We ran DFT-PBEsol on tetragonal Sn4Fe5Si in P4/mmm (remark: without LO-TO splitting) and found that its maximum zone-center phonon frequency (no LO-TO splitting) is 361 cm-1.
We ran DFT-PBEsol on orthorhombic Al2InPAs2 in Immm (cell parameters taken from GaAl2PAs2) (remark: without LO-TO splitting) and found that its maximum zone-center phonon frequency (no LO-TO splitting) is 321 cm-1.
When tetragonal Cu2V3 in I4/mmm is calculated with PET-OMat-S (machine-learned potential) (remark: without LO-TO splitting), the maximum zone-center phonon frequency (no LO-TO splitting) is 301 cm-1.
When trigonal HgMgSe2 in P3m1 is calculated with PET-MAD-S 1.6 (machine-learned potential) (remark: without LO-TO splitting), the maximum zone-center phonon frequency (no LO-TO splitting) is 303 cm-1.
We ran DFT-r2SCAN on orthorhombic PbSr2 in Pnma (remark: without LO-TO splitting) and found that its maximum zone-center phonon frequency (no LO-TO splitting) is 133 cm-1.
When monoclinic PdCaF5 in C2/c is calculated with SevenNet-0 (machine-learned potential) (remark: without LO-TO splitting), the maximum zone-center phonon frequency (no LO-TO splitting) is 558 cm-1.
When trigonal Ag2Cu3Ni in P-3m1 (ε_[0001] = +1%, uniaxial) is calculated with DFT-r2SCAN (remark: without LO-TO splitting), the maximum zone-center phonon frequency (no LO-TO splitting) is 263 cm-1.
When cubic GaRhRuHf in F-43m (+1.5% biaxial strain parallel to (001)) is calculated with DFT-PBEsol (remark: without LO-TO splitting), the maximum zone-center phonon frequency (no LO-TO splitting) is 217 cm-1.